First-principles data

At the r²SCAN+rVV10 level, Rb₃Ho₃HfS₈ (No. 166) (remark: 4f levels left out) shows an energy above the convex hull of 3 meV atom⁻¹, a density of 4.78 g/cm^3 and an E_form (SOC) of -2.110 eV atom⁻¹. According to r²SCAN, Ba₃BeON₂ (No. 123) has an energy above the convex hull of 32 meV atom⁻¹, a cohesive energy of 4.58 eV atom⁻¹ and a density of 5.33 g/cm^3. According to r²SCAN, mückeite (BiCuNiS₃) has an energy above the convex hull of 0.0 meV atom⁻¹, a cohesive energy of 3.69 eV atom⁻¹, a density of 6.19 g/cm^3 and an E_form (SOC) of -0.370 eV atom⁻¹. Measurements on it find a density of 6.07 g/cm³ (mückeite). At the r²SCAN+rVV10 level, Ba2PrPaS6 (P21/c) (remark: 4f levels left out) shows an energy above the convex hull of 0.0 meV atom⁻¹ and a density of 4.85 g/cm^3. At the r²SCAN+U level, FeRuO4 (P21/c) shows an energy above the convex hull of 0.0 meV atom⁻¹ and a density of 5.81 g/cm^3. At the r²SCAN level, Eu₂BN₂Br (No. 166) shows an energy above the convex hull of 0.0 meV atom⁻¹, a cohesive energy of 5.17 eV atom⁻¹ and a density of 5.64 g/cm^3. According to r²SCAN+U+rVV10, Rb2CuICl3 (Aea2) has an energy above the convex hull of 24 meV atom⁻¹, a density of 3.62 g/cm^3 and an E_form (SOC) of -1.483 eV atom⁻¹. At the r²SCAN+U level, TlMgUBr₆ (No. 163) shows an energy above the convex hull of 43 meV atom⁻¹ and a density of 4.79 g/cm^3. According to r²SCAN, Gd₂MgPtO₆ (No. 14) has an energy above the convex hull of 0.0 meV atom⁻¹, a cohesive energy of 5.97 eV atom⁻¹, a density of 8.89 g/cm^3 and an E_form (SOC) of -2.731 eV atom⁻¹. According to r²SCAN, Li2SrNiH6 (C2/m) has an energy above the convex hull of 82 meV atom⁻¹, a cohesive energy of 2.73 eV atom⁻¹ and a density of 2.67 g/cm^3. At the r²SCAN+rVV10 level, Sr₃LaP₃ (No. 198) shows an energy above the convex hull of 7 meV atom⁻¹, a cohesive energy of 4.41 eV atom⁻¹ and a density of 4.25 g/cm^3. According to r²SCAN+rVV10, Tl₃Ac₂PuSe₆ (No. 12) has an energy above the convex hull of 26 meV atom⁻¹, a cohesive energy of 4.44 eV atom⁻¹ and a density of 7.60 g/cm^3. At the r²SCAN+rVV10 level, MgCdSe₂ (No. 115) shows an energy above the convex hull of 14 meV atom⁻¹, a cohesive energy of 3.22 eV atom⁻¹ and a density of 4.50 g/cm^3. At the r²SCAN+U level, Ca₂TbUO₆ (No. 146) (remark: 4f levels left out) shows an energy above the convex hull of 3 meV atom⁻¹, a density of 6.44 g/cm^3 and a M_tot (excl. 4f) of 1 μB per formula unit. According to r²SCAN+U+rVV10, KFe₂PdI₈ (No. 2) has an energy above the convex hull of 85 meV atom⁻¹, a density of 4.79 g/cm^3 and an E_form (SOC) of -0.473 eV atom⁻¹. At the r²SCAN+rVV10 level, TlF5 (Cm) shows an energy above the convex hull of 87 meV atom⁻¹, a cohesive energy of 2.45 eV atom⁻¹, a density of 6.07 g/cm^3 and an E_form (SOC) of -1.298 eV atom⁻¹. According to r²SCAN, MgTiPd₂Sb₂ (No. 122) has an energy above the convex hull of 0.0 meV atom⁻¹, a cohesive energy of 4.00 eV atom⁻¹, a density of 7.25 g/cm^3 and an E_form (SOC) of -0.718 eV atom⁻¹. According to r²SCAN+U, RaVF₆ (No. 12) has an energy above the convex hull of 0.0 meV atom⁻¹, a density of 5.45 g/cm^3 and an E_form (SOC) of -3.542 eV atom⁻¹. According to r²SCAN, BaZn₂(AsO₄)₂ (No. 148) has an energy above the convex hull of 13 meV atom⁻¹, a cohesive energy of 4.45 eV atom⁻¹ and a density of 5.32 g/cm^3. At the r²SCAN+rVV10 level, KLaGeSe₄ (No. 4) shows an energy above the convex hull of 0.0 meV atom⁻¹, a cohesive energy of 4.24 eV atom⁻¹ and a density of 4.56 g/cm^3. At the r²SCAN+rVV10 level, C9H7Cl2NO (P-1) shows an energy above the convex hull of 233 meV atom⁻¹, a cohesive energy of 5.02 eV atom⁻¹ and a density of 1.69 g/cm^3. At the r²SCAN+rVV10 level, K₂NaInI₆ (No. 146) shows an energy above the convex hull of 49 meV atom⁻¹, a cohesive energy of 2.62 eV atom⁻¹, a density of 4.02 g/cm^3 and an E_form (SOC) of -1.173 eV atom⁻¹. At the r²SCAN level, CsKPbO3 (Cmcm) shows an energy above the convex hull of 12 meV atom⁻¹, a cohesive energy of 3.52 eV atom⁻¹, a density of 5.56 g/cm^3 and an E_form (SOC) of -1.336 eV atom⁻¹. At the r²SCAN+U level, V3O5F (Pm) shows an energy above the convex hull of 18 meV atom⁻¹ and a density of 4.56 g/cm^3. According to r²SCAN+rVV10, AsS₅F (No. 1) has an energy above the convex hull of 101 meV atom⁻¹, a cohesive energy of 3.14 eV atom⁻¹ and a density of 2.65 g/cm^3. According to r²SCAN, Ra₂PdO₃ (No. 71) has an energy above the convex hull of 0.0 meV atom⁻¹, a cohesive energy of 4.63 eV atom⁻¹, a density of 8.89 g/cm^3 and an E_form (SOC) of -2.043 eV atom⁻¹. According to r²SCAN+rVV10, C₁₅H₁₈O₃S (No. 4) has an energy above the convex hull of 183 meV atom⁻¹, a cohesive energy of 4.76 eV atom⁻¹ and a density of 1.42 g/cm^3. According to r²SCAN+U+rVV10, TlMnInCl₄ (No. 11) has an energy above the convex hull of 76 meV atom⁻¹, a density of 4.28 g/cm^3 and an E_form (SOC) of -1.224 eV atom⁻¹. According to r²SCAN, RbCd₂GaO₄ (No. 121) has an energy above the convex hull of 82 meV atom⁻¹, a cohesive energy of 3.69 eV atom⁻¹ and a density of 5.98 g/cm^3. According to r²SCAN, HfOsIrGa (No. 216) has an energy above the convex hull of 25 meV atom⁻¹, a cohesive energy of 6.78 eV atom⁻¹, a density of 16.94 g/cm^3 and an E_form (SOC) of -0.654 eV atom⁻¹. According to r²SCAN+rVV10, CsHgGa2Br8 (R-3) has an energy above the convex hull of 73 meV atom⁻¹, a cohesive energy of 2.65 eV atom⁻¹, a density of 4.62 g/cm^3 and an E_form (SOC) of -1.026 eV atom⁻¹. At the r²SCAN+rVV10 level, CsBSe₃ (No. 9) shows an energy above the convex hull of 6 meV atom⁻¹, a cohesive energy of 3.74 eV atom⁻¹ and a density of 4.44 g/cm^3.